Computed values

Cd2TeSe in R3m was studied in r2SCAN+rVV10, where its average atomic basin volume of cadmium from Bader analysis equals 23.4 Å^3, its average atomic basin volume of tellurium from Bader analysis equals 42.8 Å^3 and its average atomic basin volume of selenium from Bader analysis equals 36.1 Å^3.
Within r2SCAN, Ca₂Ge₂Si in C2/m, #12 is found to have an average atomic basin volume of calcium from Bader analysis of 14.7 Å^3, an average atomic basin volume of germanium from Bader analysis of 29.6 Å^3 and an average atomic basin volume of silicon from Bader analysis of 25.9 Å^3.
Within r2SCAN, Ca₃Pd₄Sn₇ intermetallic in C2/m, #12 is found to have an average atomic basin volume of calcium from Bader analysis of 14.6 Å^3, an average atomic basin volume of palladium from Bader analysis of 24.3 Å^3 and an average atomic basin volume of tin from Bader analysis of 25.6 Å^3.
Within r2SCAN+U, copper(II) orthophosphate (Cu₃(PO₄)₂) in P2₁/c, #14 is found to have an average atomic basin volume of copper from Bader analysis of 9.6 Å^3, an average atomic basin volume of phosphorus from Bader analysis of 2.8 Å^3 and an average atomic basin volume of oxygen from Bader analysis of 12.8 Å^3.
Within r2SCAN, BaN4 in P-1 is found to have an average atomic basin volume of barium from Bader analysis of 24.9 Å^3 and an average atomic basin volume of nitrogen from Bader analysis of 14.5 Å^3.
Within r2SCAN, the platinum germanide Pt₅Ge₂ in C2/c, #15 is found to have an average atomic basin volume of platinum from Bader analysis of 17.5 Å^3 and an average atomic basin volume of germanium from Bader analysis of 11.9 Å^3.
Within r2SCAN+rVV10, the plutonium chloride PuCl₆ in R3̄, #148 is found to have an average atomic basin volume of plutonium from Bader analysis of 15.9 Å^3 and an average atomic basin volume of chlorine from Bader analysis of 29.9 Å^3.
the vanadium iridium gallium carbide V₄IrGaC₂ in P6̄m2, #187 was studied in r2SCAN, where its average atomic basin volume of vanadium from Bader analysis equals 8.9 Å^3, its average atomic basin volume of iridium from Bader analysis equals 19.2 Å^3, its average atomic basin volume of gallium from Bader analysis equals 17.4 Å^3 and its average atomic basin volume of carbon from Bader analysis equals 10.2 Å^3.
Within r2SCAN, Sc₃PdPt₂ intermetallic in P4/mmm, #123 is found to have an average atomic basin volume of scandium from Bader analysis of 10.3 Å^3, an average atomic basin volume of palladium from Bader analysis of 24.3 Å^3 and an average atomic basin volume of platinum from Bader analysis of 25.7 Å^3.
Within r2SCAN, MoRu₆Ga₅ intermetallic in Immm, #71 is found to have an average atomic basin volume of molybdenum from Bader analysis of 12.6 Å^3, an average atomic basin volume of ruthenium from Bader analysis of 16.1 Å^3 and an average atomic basin volume of gallium from Bader analysis of 11.0 Å^3.
SrScIn₂ intermetallic in Pmma, #51 was studied in r2SCAN, where its average atomic basin volume of strontium from Bader analysis equals 21.4 Å^3, its average atomic basin volume of scandium from Bader analysis equals 14.0 Å^3 and its average atomic basin volume of indium from Bader analysis equals 36.6 Å^3.
Within r2SCAN+rVV10, C₈H₁₈Cl₂N₂PtS₂ in P1̄, #2 is found to have an average atomic basin volume of nitrogen from Bader analysis of 13.2 Å^3, an average atomic basin volume of hydrogen from Bader analysis of 6.1 Å^3, an average atomic basin volume of platinum from Bader analysis of 19.9 Å^3, an average atomic basin volume of carbon from Bader analysis of 9.4 Å^3, an average atomic basin volume of sulfur from Bader analysis of 25.7 Å^3 and an average atomic basin volume of chlorine from Bader analysis of 30.5 Å^3.